Formula	Symmetry	System	Functional	Remark	Result
PdIn/AlAs(001) interface	-	-	r2SCAN meta-GGA	-	interface energy 0.88 J/m²
tetragonal Ag2MgSnS4 (112)	I-4, no. 82	outermost layer half a layer of S, subsurface 2 S and Ag2MgSn, from the bulk band edges	r2SCAN meta-GGA	-	surface ionization energy 6.48 eV
hexagonal Sc3Pt2CuIn3	P-62m, no. 189	-	r2SCAN meta-GGA	-	interband ε2 (0.5 eV) 23; interband ε2 (0.75 eV) 12; interband ε2 (1 eV) 23; interband ε2 (1.25 eV) 36; interband ε2 (1.5 eV) 37; interband ε2 (2 eV) 23
trigonal Nb2Se3S	P3m1, no. 156	-	r2SCAN+rVV10	-	absorption of a small sphere in water (400 to 700 nm) 7.3 μm²/μm³; absorption of a small sphere in water (700 to 1350 nm) 3.3 μm²/μm³
orthorhombic KRhGeO4	Imma, no. 74	-	r2SCAN shifted to the HSE06 gap	-	refractive index at 589 nm (along a) 2.07; refractive index at 589 nm (along b) 2.46; refractive index at 589 nm (along c) 2.15
orthorhombic Cu2GeTeS2	Imm2, no. 44	vanadium-for-Cu substitution	the study of a defect (r2SCAN, against HSE06's band edges)	-	defect's formation energy in mid-gap, under the growth that favours it 1.88 eV
WMoS4	P-6m2	temperature: 300	r2SCAN+rVV10	-	lattice thermal conductivity along c at 300 K by the Boltzmann equation in r2SCAN 1.75 W/(m K)
tetragonal Fe3N2	I4/mmm, no. 139	+1.5% uniaxial strain along [100], other dimensions held	r2SCAN meta-GGA	not the ground state; doubtful: the cells may be in different spin or electronic states, so their differences needn't come from the stated change	density of states within about 0.4 eV of the Fermi level 0.721 states/eV per atom; highest zone-centre vibration of the computed cell 642.7 cm⁻¹; largest spin moment on one atom 3.073 μB; energy relative to the unstrained cell -5.469 meV/atom; uniaxial stress, positive in tension 4.501 GPa
tetragonal Sc2IrAu	P4/mmm, no. 123	-	r2SCAN meta-GGA	-	states at the Fermi level per eV per atom of its element (Sc 3d) 0.49; states at the Fermi level per eV per atom of its element (Ir 5d) 0.25; states at the Fermi level per eV per atom of its element (Au 5d) 0.10
ZnSnTeO6	P312	-	DFT (PBEsol)	-	bulk modulus 132 GPa
La2Ir2AsPO2	P4mm	-	r2SCAN meta-GGA	-	permittivity at 633 nm (ε1) 8.6; permittivity at 633 nm (ε2) 4.8
orthorhombic MgZnGa2Al2O8	Imm2, no. 44	-	r2SCAN+D4	-	electron effective mass 0.33 m_e
orthorhombic Nb3FeN	Cmcm, no. 63	-	r2SCAN meta-GGA	-	mean Bader basin volume (Nb) 14.6 Å³; mean Bader basin volume (Fe) 16.2 Å³; mean Bader basin volume (N) 10.2 Å³
rhombohedral CaGa2Bi2O7	R32, no. 155	-	SevenNet-l3i5 (machine-learned potential)	-	lowest optical phonon at the zone centre (negative if imaginary) -84.50 cm⁻¹
orthorhombic SrPtIn2	Cmcm, no. 63	-	PBEsol with spin–orbit coupling	-	plasma energy (a) 4.2 eV; plasma energy (b) 3.5 eV; plasma energy (c) 4.3 eV
monoclinic PtTeCl2	P2_1/m, no. 11	-	r2SCAN+rVV10	-	nearest neighbours (Pt–Cl) 2.45 Å; nearest neighbours (Te–Cl) 2.49 Å